Computed values

C (space group Fd-3m), Al on C's site next to interstitial H
functional: r2SCAN meta-GGA
(0/−1) level relative to the valence band maximum: 3.70 eV
(−1/−2) level relative to the valence band maximum: 4.31 eV

gamma-LiBO2, manganese substituting for lithium (Mn_{Li})
functional: HSE06 hybrid DFT
(−2/−3) level relative to the valence band maximum: 8.27 eV
(−2/−3) level's depth below the conduction band minimum: 0.94 eV
(−3/−4) level relative to the valence band maximum: 9.20 eV
(−3/−4) level's depth below the conduction band minimum: 0.01 eV

sapphire (Al2O3), iron interstitial defect (Fe_{i})
functional: HSE06 hybrid DFT
(+1/0) level relative to the valence band maximum: 6.77 eV
(+1/0) level's depth below the conduction band minimum: 1.32 eV
(0/−2) level relative to the valence band maximum: 7.59 eV
(0/−2) level's depth below the conduction band minimum: 0.50 eV

cubic Sc2O3 (space group Ia-3), Al on Sc's site, site 8a at 0 0 0
functional: r²SCAN with HSE06 band edges
(+1/0) level relative to the valence band maximum: 0.67 eV
(+1/0) level's depth below the conduction band minimum: 5.02 eV

double perovskite ScCa2SbO6, lithium substituting for calcium (Li_{Ca})
functional: r²SCAN with HSE06 band edges
remark: further charges may be stable
(0/−1) level relative to the valence band maximum: 1.14 eV
(0/−1) level's depth below the conduction band minimum: 4.64 eV

InKBr3 (space group #147), selenium substituting for bromine (Se_{Br}), Wyckoff position 6g (0.09, 0.39, 0.12)
functional: HSE06 hybrid DFT
(+3/+2) level relative to the valence band maximum: 0.41 eV
(+3/+2) level's depth below the conduction band minimum: 2.91 eV
(+2/+1) level relative to the valence band maximum: 0.53 eV
(+2/+1) level's depth below the conduction band minimum: 2.79 eV
(+1/−1) level relative to the valence band maximum: 1.64 eV
(+1/−1) level's depth below the conduction band minimum: 1.68 eV

rutile GeO2 (space group P42/mnm), As on Ge's site next to a vacancy of Ge
functional: HSE06 hybrid DFT
remark: As_Ge–v_Ge can rearrange into a lower defect
(−2/−3) level relative to the valence band maximum: 1.77 eV
(−2/−3) level's depth below the conduction band minimum: 1.97 eV

orthorhombic WBi2O6 (space group #29), chromium substituting for tungsten (Cr_{W})
functional: r²SCAN with HSE06 band edges
(−3/−4) level relative to the valence band maximum: 3.11 eV

2H-MoS2 (space group #194), sulfur vacancy adjacent to niobium substituting for molybdenum (V_{S}–Nb_{Mo})
functional: r2SCAN meta-GGA
(−1/−2) level relative to the valence band maximum: 1.13 eV

quartz (SiO2) (space group #154), oxygen vacancy adjacent to carbon substituting for oxygen (V_{O}–C_{O})
functional: PBE0
remark: C_O–v_O(-1) has rearranged away from the named sites; C_O–v_O(-2) has rearranged away from the named sites
(−1/−2) level relative to the valence band maximum: 6.65 eV

LaAs2P3 (space group #11), sulfur substituting for phosphorus (S_{P}), crystallographic site 2e, x/a = 0.28, y/b = 0.25, z/c = 0.93
functional: r²SCAN with HSE06 band edges
(0/−1) level relative to the valence band maximum: 0.02 eV
(0/−1) level's depth below the conduction band minimum: 0.07 eV

macedonite (TiPbO3), ruthenium interstitial defect (Ru_{i})
functional: r²SCAN with HSE06 band edges
remark: further charges may be stable
(+1/0) level relative to the valence band maximum: 1.56 eV
(+1/0) level's depth below the conduction band minimum: 1.50 eV